Computed values

According to r²SCAN+rVV10, EuAu2Cl8 in I422 has an energy above the convex hull of 5 meV per atom, an atomisation energy per atom of 3.03 eV per atom, a density of states at the Fermi level of 0.55 per eV per atom, a bare Sommerfeld coefficient of 14.3 mJ/(mol K²), a D_calc of 4.90 g/cm³ and a SOC-corrected formation energy of -1.174 eV per atom.

According to DFT (r2SCAN), tetragonal Ce1 F1 S2 Sr1 in P4/nmm has an energy above the convex hull of 91 meV per atom, an atomisation energy per atom of 5.42 eV per atom, a density of states at the Fermi level of 0.31 per eV per atom, a bare Sommerfeld coefficient of 3.65 mJ/(mol K²) and a D_calc of 4.38 g/cm³.

According to DFT (r2SCAN), orthorhombic Ga2 Sn2 Sr3 in Immm has an energy above the convex hull of 0.0 meV per atom, an atomisation energy per atom of 3.23 eV per atom, a density of states at the Fermi level of 0.27 per eV per atom, a bare Sommerfeld coefficient of 4.41 mJ/(mol K²), a D_calc of 4.90 g/cm³ and a SOC-corrected formation energy of -0.717 eV per atom.

According to DFT (r2SCAN), tetragonal Fe1 Rh1 V4 in P4/mmm has an energy above the convex hull of 71 meV per atom, an atomisation energy per atom of 5.01 eV per atom, a density of states at the Fermi level of 0.76 per eV per atom, a bare Sommerfeld coefficient of 10.74 mJ/(mol K²) and a D_calc of 7.60 g/cm³.

At the DFT (r2SCAN) level, monoclinic Bi1 Ca2 O6 Pt1 in P2₁/c shows an energy above the convex hull of 61 meV per atom, an atomisation energy per atom of 4.76 eV per atom, a density of states at the Fermi level of 0.08 per eV per atom, a bare Sommerfeld coefficient of 1.8 mJ/(mol K²), a D_calc of 7.39 g/cm³ and a SOC-corrected formation energy of -1.809 eV per atom.

At the DFT (r2SCAN) level, tetragonal Ag1 Ba1 Co1 P1 in P4/nmm shows an energy above the convex hull of 67 meV per atom, an atomisation energy per atom of 3.85 eV per atom, a density of states at the Fermi level of 0.55 per eV per atom, a bare Sommerfeld coefficient of 5.24 mJ/(mol K²) and a D_calc of 6.37 g/cm³.

At the r²SCAN+rVV10 level, monoclinic Ca1 Hf1 Sb3 Zn1 in P2₁/m shows an energy above the convex hull of 80 meV per atom, an atomisation energy per atom of 3.74 eV per atom, a density of states at the Fermi level of 0.25 per eV per atom, a bare Sommerfeld coefficient of 3.48 mJ/(mol K²), a D_calc of 6.86 g/cm³ and a SOC-corrected formation energy of -0.584 eV per atom.

According to DFT (r2SCAN), tetragonal Co1 Ga1 Sn1 in I4/mmm has an energy above the convex hull of 165 meV per atom, an atomisation energy per atom of 3.57 eV per atom, a density of states at the Fermi level of 0.34 per eV per atom, a bare Sommerfeld coefficient of 2.40 mJ/(mol K²), a D_calc of 8.54 g/cm³ and a SOC-corrected formation energy of 0.041 eV per atom.